Ga2S3 (I41md) by r2SCAN -> unit-cell volume 487.7 Å³, number of atoms in the cell 20
V2AgF12 (P-1) by r²SCAN+rVV10 -> volume of the unit cell 191.7 Å³, number of atoms in the cell 15
AlPtTi (P6_3/mmc) by r²SCAN+SOC -> unit cell volume 91.32 Å³, number of formula units Z 2, volume per atom 15.22 Å³
GaAl2Ag3O6 (C2/m) by vdW-DF2 -> volume of the unit cell 304.5 Å³, number of formula units Z 2
HfAg2Cl6 (P-31m) by r²SCAN+rVV10 -> conventional cell volume 225.5 Å³, number of formula units Z 1
AlYLa2O6 (P3m1) by PBE -> volume of the conventional unit cell 143.2 Å³, number of formula units Z 1
Cu3S2Se (P3m1) by PET-MAD-S 1.6 (machine-learned potential) -> cell volume V 217.6 Å³, number of atoms in the cell 12, volume per atom 18.13 Å³
polar orthorhombic ZrO2 by r2SCAN -> cell volume V 136.9 Å³, number of formula units Z 4
V3LaCa4O13 (P2_1/m) by r²SCAN+U -> cell volume V (42 atoms) 583.8 Å³
Ga2In5Sb7 (R3m) by SG4 -> unit cell volume (hexagonal axes) 1378 Å³, number of atoms in the cell 42
MgBa2S3 (P-3m1) by SevenNet-0 (machine-learned potential) -> conventional cell volume (Z = 1) 166.2 Å³
KYZnTe3 (Cmcm) by r²SCAN+rVV10 -> volume of the unit cell (24 atoms) 777.6 Å³, volume per atom 32.40 Å³
P-AuBr by rev-vdW-DF2 -> unit-cell volume 221.9 Å³, number of atoms in the cell 8
K2CdPbO4 (P2/m) by r2SCAN -> unit cell volume 124.0 Å³, number of atoms in the cell 8
NbScH2 (Pmmm) by MACE-MPA-0 (machine-learned potential) -> unit cell volume (Z = 1) 46.22 Å³
CoHfSi (F-43m) by PET-OMat-S (machine-learned potential) -> volume of the unit cell 193.3 Å³, number of atoms in the cell 12
In3Au3Hg2Te8 (P-4) by r²SCAN+rVV10 -> unit-cell volume (16 atoms) 532.2 Å³
AlGaSSe2 (Cc) by LDA -> conventional cell volume (Z = 4) 453.9 Å³
AlGa2InSe6 (R3) by PBEsol -> volume of the conventional unit cell (hexagonal axes) 661.5 Å³, number of formula units Z 3
BiBe2I (P3m1) by r²SCAN+D4 -> unit cell volume (Z = 1) 109.2 Å³
Ta5Sn (Cmmm) by r2SCAN -> volume of the unit cell 222.0 Å³, number of atoms in the cell 12, volume per atom 18.50 Å³
Hf4Sn2N3 (P-3m1) by r2SCAN -> unit-cell volume 137.6 Å³, number of formula units Z 1, volume per atom 15.29 Å³
Sn2Sr3Ba3O2 (R-3m) by PBEsol -> unit cell volume (hexagonal axes, 30 atoms) 873.6 Å³
Ta2SrO2Cl8 (P4/nnc) by r²SCAN+rVV10 -> unit cell volume 657.5 Å³, number of atoms in the cell 26